| Formula | Space group | Theory | Result |
|---|---|---|---|
| MgTa2O6 | Pbcn | r2SCAN meta-GGA | rms displacement of Mg along the a axis at 298 K 0.075 Å; root-mean-square displacement of magnesium atoms along b at 298 K 0.077 Å; u_rms of Mg along c at 298 K 0.070 Å; rms displacement of Ta along the a axis at 298 K 0.057 Å; root-mean-square displacement of tantalum atoms along b at 298 K 0.058 Å; u_rms of Ta along c at 298 K 0.054 Å |
| Cu1 O1 Sc1 Te1 | P4/nmm, no. 129 | r2SCAN meta-GGA | u_rms of Cu along c at 298 K 0.120 Å; 298 K rms displacement ⟨u_⊥c²⟩^(1/2) of copper atoms 0.133 Å; u_rms of Sc along c at 298 K 0.093 Å; 298 K rms displacement ⟨u_⊥c²⟩^(1/2) of scandium atoms 0.083 Å; u_rms of O along c at 298 K 0.096 Å; 298 K rms displacement ⟨u_⊥c²⟩^(1/2) of oxygen atoms 0.077 Å |
| Cu1 K1 O4 P1 | Cmce, no. 64 | r2SCAN meta-GGA | rms displacement of K along the a axis at 298 K 0.160 Å; root-mean-square displacement of potassium atoms along b at 298 K 0.135 Å; u_rms of K along c at 298 K 0.117 Å; rms displacement of Cu along the a axis at 298 K 0.090 Å; root-mean-square displacement of copper atoms along b at 298 K 0.105 Å; u_rms of Cu along c at 298 K 0.101 Å |
| F3 Ga2 O9 P3 | P63/m, no. 176 | r2SCAN meta-GGA | u_rms of Ga along c at 298 K 0.071 Å; 298 K rms displacement ⟨u_⊥c²⟩^(1/2) of gallium atoms 0.095 Å; u_rms of P along c at 298 K 0.082 Å; 298 K rms displacement ⟨u_⊥c²⟩^(1/2) of phosphorus atoms 0.077 Å; u_rms of O along c at 298 K 0.101 Å; 298 K rms displacement ⟨u_⊥c²⟩^(1/2) of oxygen atoms 0.113 Å |
| Na5 Np1 O6 | C2/m, no. 12 | r2SCAN meta-GGA | rms displacement of O along the a axis at 298 K 0.092 Å; root-mean-square displacement of oxygen atoms along b at 298 K 0.091 Å; u_rms of O along c at 298 K 0.094 Å |
| Ba3 O26 Si4 Ta6 | P-62m, no. 189 | r2SCAN meta-GGA | u_rms of O along c at 298 K 0.085 Å; 298 K rms displacement ⟨u_⊥c²⟩^(1/2) of oxygen atoms 0.089 Å |
| Cu1 La1 O2 | P63/mmc, no. 194 | r2SCAN meta-GGA | u_rms of La along c at 298 K 0.121 Å; 298 K rms displacement ⟨u_⊥c²⟩^(1/2) of lanthanum atoms 0.074 Å; u_rms of Cu along c at 298 K 0.085 Å; 298 K rms displacement ⟨u_⊥c²⟩^(1/2) of copper atoms 0.126 Å; u_rms of O along c at 298 K 0.090 Å; 298 K rms displacement ⟨u_⊥c²⟩^(1/2) of oxygen atoms 0.103 Å |
| Bi2 O6 Sr1 | P63/mcm, no. 193 | r2SCAN meta-GGA | u_rms of Sr along c at 298 K 0.085 Å; 298 K rms displacement ⟨u_⊥c²⟩^(1/2) of strontium atoms 0.098 Å; u_rms of Bi along c at 298 K 0.092 Å; 298 K rms displacement ⟨u_⊥c²⟩^(1/2) of bismuth atoms 0.075 Å; u_rms of O along c at 298 K 0.107 Å; 298 K rms displacement ⟨u_⊥c²⟩^(1/2) of oxygen atoms 0.104 Å |
| Ba4 O12 Ta2 W1 | R3m, no. 160 | r2SCAN meta-GGA | u_rms of O along c at 298 K 0.087 Å; 298 K rms displacement ⟨u_⊥c²⟩^(1/2) of oxygen atoms 0.090 Å |
| Ag1 Ga1 O4 Zn2 | I-42m, no. 121 | r2SCAN meta-GGA | u_rms of Ag along c at 298 K 0.158 Å; 298 K rms displacement ⟨u_⊥c²⟩^(1/2) of silver atoms 0.129 Å; u_rms of Zn along c at 298 K 0.103 Å; 298 K rms displacement ⟨u_⊥c²⟩^(1/2) of zinc atoms 0.091 Å; u_rms of Ga along c at 298 K 0.082 Å; 298 K rms displacement ⟨u_⊥c²⟩^(1/2) of gallium atoms 0.084 Å |
| Ba2 In1 S5 Ti1 | Cmc21, no. 36 | r2SCAN+rVV10 | rms displacement of Ba along the a axis at 298 K 0.091 Å; root-mean-square displacement of barium atoms along b at 298 K 0.102 Å; u_rms of Ba along c at 298 K 0.108 Å; rms displacement of In along the a axis at 298 K 0.097 Å; root-mean-square displacement of indium atoms along b at 298 K 0.111 Å; u_rms of In along c at 298 K 0.105 Å |
| Mn7F16 | R-3 | r2SCAN+U | u_rms of Mn along c at 298 K 0.090 Å; 298 K rms displacement ⟨u_⊥c²⟩^(1/2) of manganese atoms 0.101 Å; u_rms of F along c at 298 K 0.126 Å; 298 K rms displacement ⟨u_⊥c²⟩^(1/2) of fluorine atoms 0.131 Å |